DFT results

| formula | space group | method | remark | total spin moment [μB per formula unit] |
|---|---|---|---|---|
| Y3MnO6 | C2/c | r²SCAN+U | - | 0.00 |
| Sb8Se9S3 | P-1 | r²SCAN+rVV10 | - | 0.00 |
| Y3AsS2 | R-3m | r2SCAN | - | 0.00 |
| KBiO₃ | #167 | r2SCAN | - | 0.00 |
| BaMoF₆ | #148 | r2SCAN | - | 2.0 |
| LiMn2Ti3O8 | R-3m | r2SCAN | the magnetic order is undecided | 9.00 |
| Co₃ZnF₈ | #10 | HSEsol | another spin order may be lower | 9.0 |
| PtCu₂Au₅ | #123 | r2SCAN | - | 0.00 |